compound	space group	method	K0 [GPa]
orthorhombic CsCeMnO₃	No. 63	r2SCAN+U	44